Calculated properties

## CaBe2Ge2-type GdIr₂Si₂
r2SCAN+rVV10 results
net moment per formula unit: 0.00 μB

## TaMo₂C₂ (Cmcm)
DFT (r2SCAN) results
total spin moment: 0.00 μB/formula unit

## CaGeCl₄ (P2/c)
vdW-DF-cx results
total spin moment: 0.00 μB/formula unit

## NaInSn2P4 (I-4)
DFT (r2SCAN) results
total magnetic moment: 0.00 μB/formula unit

## NpSb₂ (Cmce)
DFT (r2SCAN) results
net magnetic moment: 0.00 μB per formula unit

## ferberite (FeWO₄) (P2/c)
HSEsol results
remark: other calculations of this phase find no net moment
net magnetic moment: 4.00 μB per formula unit

## Sr₂H₃(NH₂) (Imm2)
DFT (r2SCAN) results
total spin moment per formula unit: 0.00 μB

## Lu3Gd2Tl3 (P63/mcm)
PBE+U results
magnetic moment: 0.00 μB/formula unit

## chalcopyrite CdSiAs₂
hybrid DFT (HSE06) results
total spin moment: 0.00 μB/formula unit

## VSSe (P3m1)
DFT-LDA results
magnetic moment per formula unit: 0.08 μB

## Lu₄NbV₃Si₄ (I4̄2m)
DFT (r2SCAN) results
remark: doubtful: two programs disagree under PBEsol; another spin order may be lower
net magnetic moment per f.u.: 2.49 μB

## BaHf₇IrO₁₆ (P1)
r2SCAN0 results
remark: the magnetic order is undecided
net magnetic moment: 1.0 μB per formula unit

## orthorhombic Ca2Si (Pnma)
r2SCAN+rVV10 results
total moment μ_tot: 0.00 μB per formula unit

## HgIn₂Te₂ (P3̄m1)
r2SCAN+rVV10 results
magnetic moment per formula unit: 0.00 μB

## SrAg₂O₂ (I4₁/amd)
r2SCANh results
total spin moment: 0.00 μB/formula unit

## TiTaTe4 (P2/m)
r2SCAN+D4 results
magnetic moment: 0.00 μB per formula unit

## Ra₂SiO₄ (P3̄m1)
DFT (r2SCAN) results
net magnetic moment: 0.00 μB per formula unit

## GeSi₃C₄ (I4̄2m)
r2SCAN+rVV10 results
net moment: 0.00 μB/formula unit

## MgMo₄B₄ (Pmmn)
r2SCAN+rVV10 results
net magnetic moment: 0.00 μB per formula unit

## CaMgS₂ (R3̄m)
DFT (r2SCAN) results
magnetic moment: 0.00 μB per formula unit

## AgCrWS4 (P2/m)
DFT (PBE) results
remark: another spin order may be lower
total spin moment: 1.50 μB per formula unit

## FeBiO₄ (I4₁md)
DFT (r2SCAN) results
remark: other calculations of this phase find no net moment
total spin moment: 3.15 μB/formula unit

## Mo₃Co (Pm3̄n)
GAM results
magnetic moment per formula unit: 2.08 μB

## Li₂Cd₃SiTe₃S₃ (P1)
DFT (r2SCAN) results
net magnetic moment: 0.00 μB/formula unit